First-principles data

Sc2CuAg [Fm-3m, no. 225]
functional: DFT-PBE
cell volume V: 301.0 Å³
number of formula units Z: 4

In2BiSbS2 [Cm, no. 8]
functional: rVV10
cell volume V (Z = 2): 365.7 Å³
volume per atom: 30.48 Å³

Cs2CaPb2Te4 [C2/m, no. 12]
functional: DFT-PBEsol
cell volume V: 709.3 Å³
number of atoms in the cell: 18

Li3NiIr5Zn [Cm, no. 8]
functional: DFT (r2SCAN)
cell volume V (Z = 2): 264.4 Å³
volume per atom: 13.22 Å³

LaSbO4 [C2/c]
functional: DFT (r2SCAN)
cell volume V (24 atoms): 335.0 Å³

τ-MnAl [P4/mmm]
functional: AM05
cell volume V: 25.44 Å³
number of atoms in the cell: 2

ZrHfSnTe6 [P3m1, no. 156]
functional: rev-vdW-DF2
cell volume V (Z = 1): 278.5 Å³
volume per atom: 30.95 Å³

PbZnSe2 [R3m, no. 160]
functional: PET-MAD-S 1.6 (machine-learned potential)
cell volume V (hexagonal axes): 359.3 Å³
number of formula units Z: 3
volume per atom: 29.94 Å³

Sr4AsP2 [I-42d, no. 122]
functional: r2SCAN+rVV10
cell volume V (28 atoms): 799.4 Å³

PdAuMg [I4mm, no. 107]
functional: SevenNet-l3i5 (machine-learned potential)
cell volume V: 102.7 Å³
number of formula units Z: 2
volume per atom: 17.12 Å³

BaB6 (barium hexaboride) [Pm-3m, no. 221]
functional: r2SCAN+D4
cell volume V (Z = 1): 77.07 Å³

Sr3LuScO6 [C2, no. 5]
functional: DFT (r2SCAN)
cell volume V: 343.2 Å³
number of atoms in the cell: 22

VBr3 (vanadium(III) bromide) [P-1, no. 2]
functional: r2SCAN+U+rVV10
cell volume V: 220.0 Å³
number of atoms in the cell: 8
volume per atom: 27.50 Å³

S8O (cyclooctasulfur monoxide) [Pca21, no. 29]
functional: rev-vdW-DF2
cell volume V: 837.0 Å³
number of formula units Z: 4

hawleyite (cadmium(II) sulfide)
functional: AM05
cell volume V: 200.8 Å³
number of atoms in the cell: 8
volume per atom: 25.10 Å³

Li9V21O40 [I-4, no. 82]
functional: r2SCAN+U
cell volume V (140 atoms): 1422 Å³

WMoTe4 [P-3m1]
functional: rev-vdW-DF2
cell volume V: 305.0 Å³
number of atoms in the cell: 12
volume per atom: 25.42 Å³

Ta3BN2 [Immm]
functional: DFT (r2SCAN)
cell volume V: 133.6 Å³
number of formula units Z: 2

ZnIn2TiO6 [R3, no. 146]
functional: DFT-PBEsol
cell volume V (hexagonal axes): 346.1 Å³
number of atoms in the cell: 30

NaZnAlF6 [Imma]
functional: DFT (r2SCAN)
cell volume V (36 atoms): 497.5 Å³

zinc-blende gallium(III) nitride [F-43m, no. 216]
functional: DFT-PBEsol
cell volume V: 91.04 Å³
number of formula units Z: 4

La4Cd3Ga [R-3m]
functional: PET-OMAD-S (machine-learned potential)
cell volume V (hexagonal axes): 672.5 Å³
number of atoms in the cell: 24

Ge3Se5F2 [P-1]
functional: r2SCAN+rVV10
cell volume V: 508.2 Å³
number of atoms in the cell: 20

Li2ScTa [Pmm2, no. 25]
functional: DFT (LDA)
cell volume V (Z = 1): 71.16 Å³